Calculated properties

* Y-Rh-Ir-Sn compound Y₃RhIr₂Sn₃ (No. 189): r2SCAN meta-GGA distance to the convex hull 0.0 meV/atom, E_coh per atom 5.58 eV atom⁻¹, density of states at the Fermi energy 0.50 per eV per atom, bare electronic specific heat coefficient γ 10.62 mJ/(mol K²), density ρ 9.77 g/cm3, formation energy E_f calculated with spin–orbit coupling (SOC) -0.922 eV atom⁻¹
* scandium nickel arsenide (ScNiAs) (No. 186): r2SCAN meta-GGA distance to the convex hull 30 meV/atom, E_coh per atom 4.91 eV atom⁻¹, density of states at the Fermi energy 0.08 per eV per atom, bare electronic specific heat coefficient γ 0.60 mJ/(mol K²), density ρ 6.41 g/cm3
* W-Pt-Cu compound WPt₉Cu₂ (No. 123): r2SCAN meta-GGA distance to the convex hull 40 meV/atom, E_coh per atom 5.76 eV atom⁻¹, density of states at the Fermi energy 0.94 per eV per atom, bare electronic specific heat coefficient γ 26.6 mJ/(mol K²), density ρ 19.45 g/cm3, formation energy E_f calculated with spin–orbit coupling (SOC) -0.172 eV atom⁻¹
* zirconium rhodium arsenide (Zr₃Rh₄As₄) (No. 6): r2SCAN meta-GGA distance to the convex hull 89 meV/atom, E_coh per atom 5.54 eV atom⁻¹, density of states at the Fermi energy 0.64 per eV per atom, bare electronic specific heat coefficient γ 16.5 mJ/(mol K²), density ρ 8.48 g/cm3
* Sc11Ni4Cu9 (Cmmm): r2SCAN meta-GGA distance to the convex hull 37 meV/atom, E_coh per atom 4.37 eV atom⁻¹, density of states at the Fermi energy 0.67 per eV per atom, bare electronic specific heat coefficient γ 37.9 mJ/(mol K²), density ρ 5.54 g/cm3
* zirconium palladium phosphide (Zr₃Pd₄P₃) (No. 62): r2SCAN meta-GGA distance to the convex hull 0.0 meV/atom, E_coh per atom 5.48 eV atom⁻¹, density of states at the Fermi energy 0.47 per eV per atom, bare electronic specific heat coefficient γ 11.0 mJ/(mol K²), density ρ 8.32 g/cm3
* silver copper selenide (Ag₃CuSe₃) (No. 12): r2SCAN meta-GGA distance to the convex hull 80 meV/atom, E_coh per atom 2.94 eV atom⁻¹, density of states at the Fermi energy 0.57 per eV per atom, bare electronic specific heat coefficient γ 9.38 mJ/(mol K²), density ρ 7.14 g/cm3
* Sc-Cu-In compound Sc₃CuIn₂ (No. 123): r2SCAN meta-GGA distance to the convex hull 22 meV/atom, E_coh per atom 3.92 eV atom⁻¹, density of states at the Fermi energy 0.55 per eV per atom, bare electronic specific heat coefficient γ 7.80 mJ/(mol K²), density ρ 5.76 g/cm3
* WAl (P4/nmm): r2SCAN meta-GGA distance to the convex hull 27 meV/atom, E_coh per atom 5.90 eV atom⁻¹, density of states at the Fermi energy 0.40 per eV per atom, bare electronic specific heat coefficient γ 1.88 mJ/(mol K²), density ρ 11.41 g/cm3, formation energy E_f calculated with spin–orbit coupling (SOC) -0.102 eV atom⁻¹
* Zr6Rh5Ir (Immm): r2SCAN meta-GGA distance to the convex hull 80 meV/atom, E_coh per atom 6.52 eV atom⁻¹, density of states at the Fermi energy 0.80 per eV per atom, bare electronic specific heat coefficient γ 22.4 mJ/(mol K²), density ρ 9.79 g/cm3, formation energy E_f calculated with spin–orbit coupling (SOC) -0.814 eV atom⁻¹
* Ti₆BAs₂ (No. 189): r2SCAN meta-GGA distance to the convex hull 0.0 meV/atom, E_coh per atom 5.33 eV atom⁻¹, density of states at the Fermi energy 0.35 per eV per atom, bare electronic specific heat coefficient γ 7.47 mJ/(mol K²), density ρ 5.59 g/cm3
* sodium nickel platinum oxide (Na₃Ni₂PtO₆) (No. 12): r2SCAN+U distance to the convex hull 0.0 meV/atom, density of states at the Fermi energy 0.55 per eV per atom, bare electronic specific heat coefficient γ 15.6 mJ/(mol K²), density ρ 6.29 g/cm3, formation energy E_f calculated with spin–orbit coupling (SOC) -1.392 eV atom⁻¹